First-principles data

beta-Zr2N2S
functional: LDA
cell volume V (10 atoms): 139.4 Å³
volume per atom: 13.94 Å³

monoclinic Hg2Te2Se3S (Cm)
functional: r²SCAN+D3(BJ)
unit cell volume: 429.8 Å³
number of formula units Z: 2

orthorhombic YAgSSe (Cmm2)
functional: vdW-DF-cx
conventional cell volume (16 atoms): 355.7 Å³

monoclinic InB2N3 (C2/m)
functional: rev-vdW-DF2
unit cell volume: 253.3 Å³
number of formula units Z: 4

PbSb2O6-type strontium metaantimonate (P-31m)
functional: PBE
volume of the unit cell: 135.6 Å³
number of atoms in the cell: 9
volume per atom: 15.07 Å³

rock-salt HfN (Fm-3m)
functional: r2SCAN
volume of the unit cell: 91.81 Å³
number of formula units Z: 4

orthorhombic ordered Sn0.375Si0.625 (Pmm2)
functional: GFN1-xTB (tight binding)
volume of the conventional unit cell: 203.8 Å³
number of atoms in the cell: 8

tetragonal IrCu3Al4 (P4/mmm)
functional: r2SCAN
unit cell volume (Z = 1): 104.3 Å³
volume per atom: 13.04 Å³

trigonal Nb2MoRu9 (P-3m1)
functional: HSEsol
conventional cell volume: 165.8 Å³
number of formula units Z: 1
volume per atom: 13.81 Å³

monoclinic Pd5Ge (C2/m)
functional: BLYP
unit cell volume: 197.6 Å³
number of formula units Z: 2
volume per atom: 16.47 Å³

sulvanite-type copper niobium sulfide
functional: r2SCAN
unit-cell volume (Z = 1): 165.0 Å³
volume per atom: 20.63 Å³

orthorhombic CaAsP (Pna21)
functional: r2SCAN
unit-cell volume (Z = 4): 345.3 Å³

monoclinic FeRuPd6Ni4 (C2/m)
functional: SevenNet-l3i5 (machine-learned potential)
cell volume V (Z = 2): 329.5 Å³
volume per atom: 13.73 Å³

monoclinic Sc2Co2RuIr (C2/m)
functional: HSE06
volume of the conventional unit cell: 186.1 Å³
number of formula units Z: 2
volume per atom: 15.51 Å³

triclinic C12H32Au2Cl8N2O6 (P-1)
functional: r²SCAN+rVV10
volume of the unit cell: 663.4 Å³
number of formula units Z: 1
volume per atom: 10.70 Å³

Mg2V2O7 (P-1)
functional: r2SCAN
unit cell volume (Z = 2): 265.3 Å³